DFT results

Crystal	Symmetry	Method	Result
rhombohedral BiAlF6	R-3	DFT (LDA)	unit cell volume (hexagonal axes, Z = 3) 305.4 Å³
cubic Cs2LiSb	F-43m	MACE-MPA-0+D3(BJ) (machine-learned potential)	volume of the unit cell (16 atoms) 597.4 Å³
BeZnO2	P3m1	MACE-MPA-0 (machine-learned potential)	unit cell volume (4 atoms) 38.48 Å³
SrSnC	P4/nmm	optB88-vdW	unit-cell volume 144.8 Å³; number of formula units Z 2; volume per atom 24.14 Å³
InGaPAs	P3m1	optB88-vdW	cell volume (12 atoms) 307.4 Å³
tetragonal RbCa2AsSe	I-4m2	r2SCAN+D3(BJ)	unit cell volume 400.5 Å³; number of atoms in the cell 10; volume per atom 40.05 Å³
V2CAs	P63/mmc	DFT (r2SCAN)	unit-cell volume (Z = 2) 94.16 Å³; volume per atom 11.77 Å³
WMoO6	P4/mmm	DFT (PBE)	unit cell volume (8 atoms) 112.1 Å³
MgCu2GeTe4	Pmm2	DFT (PBEsol)	unit cell volume (Z = 1) 224.1 Å³; volume per atom 28.01 Å³
half-Heusler ScPdSb	F-43m	rSCAN	unit-cell volume (Z = 4) 255.1 Å³
tetragonal BaNiC2	P4/mmm	DFT (r2SCAN)	unit cell volume (Z = 2) 169.8 Å³; volume per atom 21.22 Å³
tetragonal Bi6O8ICl	I4/mmm	DFT (r2SCAN)	cell volume (32 atoms) 594.4 Å³
trigonal InSbNAs	P3m1	DFT (r2SCAN)	volume of the unit cell (4 atoms) 90.52 Å³
cubic Ni3PdGa8	Pm-3m	MACE-MPA-0 (machine-learned potential)	volume of the unit cell (Z = 1) 193.5 Å³
TiMo3S4Se4	Pm	PBE+D3(BJ)	conventional cell volume (12 atoms) 224.5 Å³
tetragonal BaMg2Pt2	I4/mmm	DFT (r2SCAN)	cell volume 226.9 Å³; number of atoms in the cell 10
MgScZr	P4/nmm	r2SCAN-L	unit cell volume 138.5 Å³; number of atoms in the cell 6
monoclinic KB3O5	P2_1/c	DFT (PBE)	unit cell volume 1365 Å³; number of atoms in the cell 108
Ba5CuC2O2	Pm	DFT (r2SCAN)	cell volume V (Z = 6) 1729 Å³
hexagonal TaPbSe2	P-6m2	PET-OMAD-S (machine-learned potential)	unit cell volume (Z = 1) 94.85 Å³
Ti3Ni5Al4	Pmm2	DFT (PBEsol)	unit cell volume 156.0 Å³; number of formula units Z 1
trigonal Ga2C	P-3m1	PET-MAD-S 1.6 (machine-learned potential)	unit cell volume 38.98 Å³; number of formula units Z 1
rhombohedral MnIn2SnI6	R3	r2SCAN+U+rVV10	conventional cell volume (hexagonal axes) 1197 Å³; number of atoms in the cell 30
tetragonal Mn3Ni12Si	P4/mmm	DFT (r2SCAN)	volume of the conventional unit cell 175.8 Å³; number of atoms in the cell 16; volume per atom 10.99 Å³